## Mn3Pd3Si2As [P-62m, No. 189]
DFT (r2SCAN) results
RMS Fermi velocity vF,rms: 4.69 10⁵ m/s
difference in squared plasma frequency (majority spin minus minority spin): 8.0 eV²